Computed values

cubic perovskite SrFeO3, (210) facet, top layer half a plane of SrO, then FeO2; r2SCAN meta-GGA; local moment on the iron atoms nearest the surface 2.99 μB
D019 MoCo3, (10-10) facet, top layer 2 Co, then MoCo; r2SCAN meta-GGA; local moment on the cobalt atoms nearest the surface 1.74 μB
triclinic Cu(SCN)2 [#2], (101) facet, top layer Cu(SCN)2, then Cu(SCN)2; r2SCAN+rVV10; local moment on the copper atoms nearest the surface 0.47 μB
orthorhombic V2NiRh3 [#65], (131) facet, top layer V2NiRh3, then V2NiRh3; r2SCAN meta-GGA; local moment on the vanadium atoms nearest the surface 1.53 μB
Co3B [Pnma], (100) surface, ending in Co over B; r2SCAN meta-GGA; local moment on the cobalt atoms nearest the surface 1.89 μB
monoclinic TaVO4 [#12], (001) facet, top layer 2 O, then VO; r2SCAN+U; local moment on the vanadium atoms nearest the surface 1.48 μB
tetragonal Ba3Ru2O7 [#139], (101) facet, top layer half a plane of Ba, then O, Ba and O; r2SCAN meta-GGA; local moment on the ruthenium atoms nearest the surface 1.73 μB